AlN, holes / PBEsol on HSE06 bands + SOC / conductivity effective mass along a at 300 K 3.4 m_0 / conductivity effective mass along the c axis at 300 K 0.41 m_0